Computed values

Within DFT-PBEsol, a neutral Ga-on-Ag antisite in BaMg2AgGa (space group I4mm) (25-atom cell, from the pure elements) is found to have a defect formation enthalpy ΔH_f of -0.49 eV. Within DFT-HSE06, neutral antisite titanium on the lanthanum sublattice in LaYTiO5 (space group P1, no. 1) (32-atom cell, μ_i = μ_i(pure element)) is found to have a defect formation enthalpy ΔH_f of 0.96 eV.